CuGdGe(10-12) surface (space group P6_3/mmc), outermost layer CuGe, subsurface 2 Gd; r2SCAN meta-GGA; isotropic part of the surface stress tensor (positive for tension) 0.8 N/m
V4GaC3 (space group P63/mmc), (10-10) surface, ending in Ga (out of V2GaC2) over 2 V (out of V4C2), 2 C (out of V2GaC2), V2Ga (out of V2GaC2), V2C2 (out of V4C2), V2C2 (out of V2GaC2) and V2GaC2; r2SCAN meta-GGA; isotropic part of the surface stress tensor (positive for tension) 2.0 N/m
Ta4Zn3(10-11) surface (space group P6/mmm), outermost layer a half-occupied layer of Zn, subsurface Ta; r2SCAN meta-GGA; isotropic part of the surface stress tensor (positive for tension) 2.7 N/m
ZrAuZnSn (space group Pmmm), (010) surface, ending in half a plane of AuSn over ZrZn; r2SCAN meta-GGA; isotropic part of the surface stress tensor (positive for tension) 1.3 N/m
La5Sb3 (space group P63/mcm), (0001) surface, ending in half a plane of La over La3Sb3; r2SCAN+rVV10; isotropic part of the surface stress tensor (positive for tension) 0.9 N/m
Sc6Bi5Te (space group C2/m), (10-1) surface, ending in Sc6Bi5Te over Sc6Bi5Te; r2SCAN+rVV10; isotropic part of the surface stress tensor (positive for tension) 1.5 N/m
Y3Cu4Ge4 (space group Immm), (121) surface, ending in Cu over Ge; r2SCAN meta-GGA; isotropic part of the surface stress tensor (positive for tension) 1.1 N/m
Ag2O8PdS2(010) surface (space group P-1), outermost layer O, subsurface AgSO; r2SCAN meta-GGA; isotropic part of the surface stress tensor (positive for tension) 1.1 N/m
Bi3In3Sr2(001) surface (space group Pmmm), outermost layer a half-occupied layer of InBi, subsurface In; r2SCAN+rVV10; isotropic part of the surface stress tensor (positive for tension) -0.1 N/m
AgC2NiO6(22-1) surface (space group C2/c), outermost layer O, subsurface O and 2 O; r2SCAN+U; isotropic part of the surface stress tensor (positive for tension) 1.6 N/m
Ga2VO4 (space group Imma), (011) surface, ending in half a plane of Ga over Ga and O; r2SCAN meta-GGA; isotropic part of the surface stress tensor (positive for tension) -0.6 N/m
PtZr(110) surface (space group Pm-3m), outermost layer PtZr, subsurface PtZr; r2SCAN meta-GGA; isotropic part of the surface stress tensor (positive for tension) 4.5 N/m
Ba2O3Sr(010) surface (space group Fddd), outermost layer Ba2O3Sr, subsurface Ba2O3Sr; r2SCAN meta-GGA; isotropic part of the surface stress tensor (positive for tension) 1.5 N/m
Ba4O6Pt(01-12) surface (space group R-3c), outermost layer a half-occupied layer of Ba, subsurface O; r2SCAN meta-GGA (remark: The ionisation energy lies outside the usual range, so it may be wrong); isotropic part of the surface stress tensor (positive for tension) 0.8 N/m
Co3Fe2Ni2(001) surface (space group C2/m), outermost layer Co, subsurface Ni; r2SCAN meta-GGA; isotropic part of the surface stress tensor (positive for tension) 1.7 N/m
MgS4Yb2 thiospinel(110) surface, outermost layer a half-occupied layer of YbS2, subsurface YbMgS2; r2SCAN meta-GGA; isotropic part of the surface stress tensor (positive for tension) 0.2 N/m
GeMoO4(110) surface (space group I4_1md), outermost layer 2 O, subsurface GeMo; r2SCAN meta-GGA; isotropic part of the surface stress tensor (positive for tension) 1.5 N/m
Ca4Ni3C5 (space group C2/m), (010) surface, ending in Ca4Ni3C5 over Ca4Ni3C5; r2SCAN meta-GGA; isotropic part of the surface stress tensor (positive for tension) 0.1 N/m
InPt4Sm(100) surface (space group F-43m), outermost layer a half-occupied layer of Sm, subsurface 2 Pt; r2SCAN meta-GGA; isotropic part of the surface stress tensor (positive for tension) 2.3 N/m
CdK2Pb(001) surface (space group Cmcm), outermost layer a half-occupied layer of Cd, subsurface K2Pb; r2SCAN meta-GGA; isotropic part of the surface stress tensor (positive for tension) 0.1 N/m
Sb2S3 (space group P-1), (010) surface, ending in S over S and Sb; r2SCAN+rVV10; isotropic part of the surface stress tensor (positive for tension) 0.1 N/m
OZn(10-10) surface (space group P6_3mc), outermost layer a half-occupied layer of OZn, subsurface OZn; r2SCAN meta-GGA; isotropic part of the surface stress tensor (positive for tension) -1.2 N/m
Ge5Te6(131) surface (space group C2/m), outermost layer Ge5Te6, subsurface Ge5Te6; r2SCAN+rVV10; isotropic part of the surface stress tensor (positive for tension) 0.4 N/m
FeB-type HfSi(001) surface (space group Pnma), outermost layer HfSi, subsurface HfSi; r2SCAN meta-GGA; isotropic part of the surface stress tensor (positive for tension) 0.9 N/m
β2-F6Na2Th(10-10) surface, outermost layer F, subsurface Na; r2SCAN meta-GGA; isotropic part of the surface stress tensor (positive for tension) 0.4 N/m
K3S11Ta2(11-1) surface (space group C2/c), outermost layer KS, subsurface KS and S; r2SCAN+rVV10; isotropic part of the surface stress tensor (positive for tension) 0.0 N/m
Cu5Ga2Zn2(31-2) surface (space group C2/m), outermost layer Cu5Ga2Zn2, subsurface Cu5Ga2Zn2; r2SCAN meta-GGA; isotropic part of the surface stress tensor (positive for tension) 2.2 N/m
Heusler InMgNi2(110) surface, outermost layer InMgNi2, subsurface InMgNi2; r2SCAN meta-GGA; isotropic part of the surface stress tensor (positive for tension) 2.2 N/m
F6LiRu(01-12) surface (space group R-3), outermost layer F, subsurface 2 F; r2SCAN meta-GGA; isotropic part of the surface stress tensor (positive for tension) 0.2 N/m
Ca3S2Se(10-11) surface (space group P-3m1), outermost layer a half-occupied layer of Ca, subsurface S, Ca and Se; r2SCAN meta-GGA; isotropic part of the surface stress tensor (positive for tension) 0.2 N/m
Sc3Cu4Ge4 (space group Immm), (121) surface, ending in Cu over Ge; r2SCAN meta-GGA; isotropic part of the surface stress tensor (positive for tension) 1.3 N/m
C3Mo2Y2(31-1) surface (space group C2/m), outermost layer Mo, subsurface Y2C3; r2SCAN meta-GGA; isotropic part of the surface stress tensor (positive for tension) 1.2 N/m